Compound & Space group & System & Method & Remark & Result \\
\hline
Rb$_2$InH$_5$ & I4mm, #107 & - & HISS & - & lowest Γ-point phonon frequency excluding acoustic modes (imaginary reported as negative) -287.7 1/cm \\
(TiO$_2$)$_{0.468}$(Ta$_2$O$_5$)$_{0.169}$(Y$_2$O$_3$)$_{0.13}$(ZrO$_2$)$_{0.234}$ glass & - & - & r2SCAN+rVV10 & a learned potential made the glass; this method failed its lab check; its conductivities tend to be low & AF thermal conductivity at 300 K 0.927 W m⁻¹ K⁻¹; thermal diffusivity α at 300 K 0.369 mm²/s \\
Cd$_4$Nb$_2$O$_9$(10$\bar{1}$2) surface & P$\bar{3}$c1, #165 & - & DFT-r2SCAN & - & surface energy per unit area 1.0 J/m^2 \\
Au$_6$AlSn & C2/m, #12 & - & DFT-r2SCAN & - & average interband ε₂ between 800 and 2500 nm 54 \\
CdGaAsS & R3m, #160 & at 300 K & DFT-r2SCAN & - & size of cubic forces relative to harmonic forces in per cent for classical thermal motion 18; percent 4-phonon contribution to τ⁻¹ of heat-carrying phonons 15; percent of lattice heat conduction due to interband phonon tunneling 0.00 \\
ZnBeTe2 & Pmn21 & electrons & r2SCAN+SOC & - & thermoelectric power (TEP) at 600 K with doping of 1e+18 per cubic centimetre -577 μV/K; thermoelectric power (TEP) at 600 K with doping of 1e+19 per cubic centimetre -382 μV/K; thermoelectric power (TEP) at 600 K with doping of 1e+20 per cubic centimetre -210 μV/K; thermoelectric power (TEP) at 600 K with doping of 1e+21 per cubic centimetre -102 μV/K \\
LaGaAl & P$\bar{6}$m2, #187 & - & DFT-r2SCAN & - & density of states within about 0.2 eV of the Fermi energy 0.506 states/eV per atom; mean Fermi velocity ⟨v$_F$⟩ 4.923 10⁵ m/s; directionally averaged bare plasma frequency 3.784 eV; in-plane Drude plasma frequency 3.976 eV; Drude plasma frequency for light polarized along c 3.366 eV; ⟨ρλ⟩ (orientational average) 18.12 10⁻¹⁶ Ω m² \\
Hf4N3F2 & P-3m1 & - & r2SCAN+D4 & - & volumetric mass density 11.86 g/cm3; ΔE vs. competing phases 228 meV atom⁻¹; DOS(E$_F$) 0.28 per eV per atom \\
NaI$_3$O$_8$ & P$\bar{4}$, #81 & - & DFT-r2SCAN & - & hole eff. mass (ab plane) 3.9 m₀; m$_h$* along c 4.2 m₀ \\
NiGe/O-terminated diamond(110) interface & - & - & r2SCAN with HSE06 band edges & this method failed its lab check & electron barrier height 4.58 eV; hole barrier height 0.72 eV \\
SrTiGeO5 & C2/c & - & DFT-r2SCAN & - & bulk modulus K 126 GPa \\
FeCrO$_3$ & R$\bar{3}$, #148 & at 600 K & r2SCAN+U & - & frequency below which phonons contribute 50% of κ$_L$ in 100 nm grains 121 1/cm; frequency below which phonons contribute 90% of κ$_L$ in 100 nm grains 277 1/cm \\
double perovskite Ba$_2$ScNbO$_6$ & - & - & Boltzmann equation in r2SCAN & - & off-diagonal fraction κ$_{OD}$/κ$_L$ at 300 K (BTE, r2SCAN) 7.22 %; anisotropy factor κ$_{lat}$(max)/κ$_{lat}$(min) at T = 300 K from the BTE with the r2SCAN meta-GGA 1.00; minimum over directions of the lattice thermal conductivity κ$_l$ at 300 K from r2SCAN Boltzmann transport 6.96 W m⁻¹ K⁻¹; ⟨Γ/ω⟩ (phonon BTE, r2SCAN, 300 K) 2.23 %; isotropic average of the lattice thermal conductivity at 300 K at the r2SCAN level 7 W m⁻¹ K⁻¹ \\
Ge$_7$Si & P$\bar{4}$m2, #115 & -0.8% biaxial strain in the (001) plane & B3LYP & doubtful: the k-mesh, or the interpolation on it, may be too coarse & calculated smallest direct gap 1.584 eV \\
BeZn$_2$HgTe$_4$ & P$\bar{4}$2m, #111 & - & DFT-r2SCAN & - & lowest Γ-point phonon frequency excluding acoustic modes (imaginary reported as negative) 37.40 1/cm \\
NiAu$_2$Ag & Cm, #8 & - & DFT-r2SCAN & - & heat of formation 0.1 eV per atom \\